First-principles data

| Compound | Space group | Case | Theory | Remark | E_a(H2O* dissociation, r2SCAN) [eV] | r²SCAN transition state energy for dissociative chemisorption of H2O [eV] |
|---|---|---|---|---|---|---|
| Hf2SbSc | Cmcm | (010) surface | r²SCAN | on (010), O next to Sc, H to Sb and Sc | 0.87 | -0.039 |